CaNi10Sc (space group Pmmm, #47) by r²SCAN + spin-orbit coupling -> orbital moment μL of Sc for spins parallel to the a axis -0.004 μ_B, orbital moment μL of Sc for b-axis magnetisation -0.003 μ_B
IrNi2Pt2 (space group R-3m, #166) by r²SCAN + spin-orbit coupling -> nickel orbital moment m_orb for S ∥ c 0.061 μ_B
Co2Ni5Cu2 (space group C2/m) by r²SCAN + spin-orbit coupling -> orbital moment μL of Co for b-axis magnetisation 0.070 μ_B
Ni2Pd3Au (space group P4/mmm) by r²SCAN + spin-orbit coupling -> nickel orbital moment m_orb for S ∥ c 0.086 μ_B, orbital moment μL of Ni for spins parallel to the a axis 0.086 μ_B